Calculated properties

r²SCAN gives antiperovskite Ti₃InC a volume of the unit cell of 75.76 Å³ and a number of formula units Z of 1.
GGA-PBEsol predicts that ordered W₀.₇₅Mo₀.₂₅O₃ in Pmm2 has a volume of the unit cell (16 atoms) of 222.9 Å³.
GGA-PBE gives TaON in C2/m a volume of the unit cell of 329.0 Å³ and a number of formula units Z of 8.
r2SCAN+U gives CuAl₂O₄ in I4₁/amd a volume of the unit cell (Z = 4) of 261.5 Å³.
PET-OMAD-S (machine-learned potential) gives Sr3V2O8 in C2 (remark: doubtful) a volume of the unit cell (26 atoms) of 359.0 Å³.
r²SCAN gives Heusler TaCo₂Al a volume of the unit cell of 207.6 Å³ and a number of formula units Z of 4.
r²SCAN predicts that Co4Be2Ge3 in R-3m has a volume of the unit cell (hexagonal axes) of 300.5 Å³ and a number of atoms in the cell of 27.
r²SCAN gives NiIrSi in F-43m a volume of the unit cell of 161.2 Å³ and a number of formula units Z of 4.
r2SCAN+rVV10 predicts that CuSb₂F₁₂ in P-1 has a volume of the unit cell (Z = 1) of 191.0 Å³.
GFN1-xTB (tight binding) predicts that AlGa3P2As2 in Pm has a volume of the unit cell of 181.9 Å³, a number of formula units Z of 1 and a volume per atom of 22.74 Å³.
GGA-PBE gives Ac₂Cu in P-3m1 a volume of the unit cell of 215.6 Å³, a number of formula units Z of 2 and a volume per atom of 35.94 Å³.
r²SCAN gives BaCuTeO₆ in P-31c a volume of the unit cell (18 atoms) of 264.5 Å³.
r²SCAN predicts that chalcopyrite CuFeS₂ has a volume of the unit cell of 287.7 Å³, a number of atoms in the cell of 16 and a volume per atom of 17.98 Å³.
GGA-PBEsol predicts that CuHg₂InSe₄ in Cm has a volume of the unit cell of 420.7 Å³ and a number of formula units Z of 2.
GGA-PBEsol gives Ti₄MoIr₃ in I4/mmm a volume of the unit cell (16 atoms) of 234.3 Å³ and a volume per atom of 14.64 Å³.
r²SCAN predicts that K₅Ba₂MnSi₂ in Amm2 has a volume of the unit cell of 2067 Å³ and a number of atoms in the cell of 40.
MACE-MPA-0 (machine-learned potential) gives cubic Laves phase YCo₂ a volume of the unit cell (24 atoms) of 369.8 Å³.
HSE predicts that LiIn5S8 in F-43m has a volume of the unit cell of 1259 Å³ and a number of atoms in the cell of 56.
GGA-PBEsol gives ordered Mg₀.₅Cd₀.₅S in P3m1 a volume of the unit cell of 284.0 Å³ and a number of atoms in the cell of 12.
r²SCAN gives ordered Sr₀.₅Ca₀.₅Sb₂ in P-1 a volume of the unit cell (12 atoms) of 373.1 Å³.
PBEsol+U predicts that zincblende CdS has a volume of the unit cell (Z = 4) of 198.6 Å³.
r²SCAN gives ThTi₂N₄ in Pmmn a volume of the unit cell of 365.4 Å³, a number of formula units Z of 4 and a volume per atom of 13.05 Å³.
r²SCAN predicts that Mn2As3 in C2/m has a volume of the unit cell (20 atoms) of 368.6 Å³ and a volume per atom of 18.43 Å³.
r2SCANh predicts that Sr₂Mn₂NCl₅ in P-42₁m has a volume of the unit cell of 483.4 Å³ and a number of atoms in the cell of 20.
HSE12 gives InBiTe₂ in R-3m a volume of the unit cell (hexagonal axes) of 404.7 Å³ and a number of formula units Z of 3.
GFN1-xTB (tight binding) predicts that Mo₂SSe₃ in P3m1 (remark: doubtful: it relaxed to a cell whose proportions differ from the given one's by over 8%) has a volume of the unit cell of 117.7 Å³ and a number of formula units Z of 1.
r²SCAN gives Rb₄Ta₃SbO₁₂ in R3m a volume of the unit cell (hexagonal axes) of 786.0 Å³ and a number of atoms in the cell of 60.
r²SCAN predicts that RbMn₂Bi₂ in I4/mmm has a volume of the unit cell (10 atoms) of 305.3 Å³.
revPBE+D3 gives VMoO₅ in P4/n (remark: D3 may have made this false) a volume of the unit cell of 186.3 Å³ and a number of formula units Z of 2.
GGA-PBEsol predicts that W₂Mo in Fmmm has a volume of the unit cell (12 atoms) of 187.3 Å³.
r2SCAN+rVV10 gives ThRh₂As in Pna2₁ a volume of the unit cell (32 atoms) of 586.9 Å³.
GGA-PBE predicts that ZnSnAs₂ in P-4m2 has a volume of the unit cell of 104.9 Å³ and a number of formula units Z of 1.